NaCuSe (P4/nmm, no. 129) was studied in DFT (PBE), where its unit cell volume (6 atoms) equals 116.3 Å³ and its volume per atom equals 19.38 Å³.
Sc6RuRh (I4/mmm, no. 139) was studied in DFT (r2SCAN), where its cell volume (Z = 2) equals 334.6 Å³ and its volume per atom equals 20.91 Å³.
Within DFT (r2SCAN), Sc5Co2Al4 (Pbam, no. 55) is found to have a unit cell volume of 390.5 Å³ and a number of formula units Z of 2.
Within r2SCAN+rVV10, ZrTaTe6 (P2_1/m, no. 11) is found to have a unit-cell volume of 458.9 Å³ and a number of formula units Z of 2.
Within DFT (r2SCAN), MgOs3B4 (Cmcm) is found to have a volume of the conventional unit cell (Z = 4) of 336.0 Å³.
V2SnC MAX phase (P63/mmc) was studied in DFT (r2SCAN), where its unit cell volume equals 108.2 Å³ and its number of atoms in the cell equals 8.
Within r2SCAN+rVV10, PtSnO4 (Pnma, no. 62) is found to have a unit cell volume of 281.0 Å³, a number of atoms in the cell of 24 and a volume per atom of 11.71 Å³.
RuNi4 (Immm, no. 71) was studied in PET-OMat-S (machine-learned potential), where its unit cell volume (Z = 2) equals 114.1 Å³ and its volume per atom equals 11.41 Å³.
Within DFT (PBE), Na2CaPbO4 (P2/c, no. 13) is found to have a unit-cell volume (16 atoms) of 223.7 Å³.
Within r2SCAN+rVV10, CeNiHg (P-62m) is found to have a unit cell volume (9 atoms) of 179.7 Å³.
BaAgZn2Ga (C2, no. 5) was studied in DFT (r2SCAN), where its unit cell volume equals 226.4 Å³ and its number of formula units Z equals 2.
Cd3Sn3S2Se4 (P-3m1, no. 164) was studied in PET-OMAD-S (machine-learned potential), where its volume of the conventional unit cell equals 279.1 Å³ and its number of atoms in the cell equals 12.
Within DFT-LDA, Rb4Ta3NbO12 (Im-3m, no. 229) is found to have a volume of the conventional unit cell of 514.4 Å³, a number of atoms in the cell of 40 and a volume per atom of 12.86 Å³.
TlCaI3 (Pnma) was studied in r2SCAN+rVV10, where its unit-cell volume (20 atoms) equals 774.6 Å³.
B4NP2As (P3m1) was studied in TPSS, where its unit cell volume equals 87.03 Å³ and its number of formula units Z equals 1.
CaPtSiN (P4/nmm, no. 129) was studied in PET-OMAD-S (machine-learned potential), where its conventional cell volume (Z = 2) equals 126.0 Å³.